* AsAuCu2S4 (I-42m, no. 121): DFT-r2SCAN opaque-surface solar absorptance α_sol 65 %, fraction of daylight transmitted by a 10-nm-thick film 52 %, spectral width of the hyperbolic regime 0.00 eV, mean imaginary dielectric constant ε₂ due to interband transitions at wavelengths of 800 to 2500 nm 11
* Gd2Ge2OSr2 (I4/mmm, no. 139): DFT-r2SCAN opaque-surface solar absorptance α_sol 60 %, fraction of daylight transmitted by a 10-nm-thick film 36 %, spectral width of the hyperbolic regime 0.00 eV, mean imaginary dielectric constant ε₂ due to interband transitions at wavelengths of 800 to 2500 nm 8.5
* Ag2HgGeTe2S2 (Fmm2): r²SCAN+rVV10 opaque-surface solar absorptance α_sol 69 %, fraction of daylight transmitted by a 10-nm-thick film 49 %, spectral width of the hyperbolic regime 0.00 eV, mean imaginary dielectric constant ε₂ due to interband transitions at wavelengths of 800 to 2500 nm 3.1
* ordered HgTe0.5S0.5 (I-42d, no. 122): r²SCAN+rVV10 opaque-surface solar absorptance α_sol 68 %, fraction of daylight transmitted by a 10-nm-thick film 40 %, spectral width of the hyperbolic regime 0.00 eV, mean imaginary dielectric constant ε₂ due to interband transitions at wavelengths of 800 to 2500 nm 4.0
* Cr4MgS8 (F-43m, no. 216): DFT-r2SCAN opaque-surface solar absorptance α_sol 70 %, fraction of daylight transmitted by a 10-nm-thick film 58 %, mean imaginary dielectric constant ε₂ due to interband transitions at wavelengths of 800 to 2500 nm 9.2
* CuS4ScTi (Imma, no. 74): DFT-r2SCAN opaque-surface solar absorptance α_sol 63 %, fraction of daylight transmitted by a 10-nm-thick film 41 %, spectral width of the hyperbolic regime 0.00 eV, mean imaginary dielectric constant ε₂ due to interband transitions at wavelengths of 800 to 2500 nm 7.2
* AlPPd6Sr2 (R-3m, no. 166): DFT-r2SCAN opaque-surface solar absorptance α_sol 45 %, fraction of daylight transmitted by a 10-nm-thick film 30 %, spectral width of the hyperbolic regime 0.00 eV, mean imaginary dielectric constant ε₂ due to interband transitions at wavelengths of 800 to 2500 nm 37
* PtSnS3 (Pnma): r²SCAN+rVV10 opaque-surface solar absorptance α_sol 58 %, fraction of daylight transmitted by a 10-nm-thick film 29 %, spectral width of the hyperbolic regime 0.00 eV, mean imaginary dielectric constant ε₂ due to interband transitions at wavelengths of 800 to 2500 nm 7.9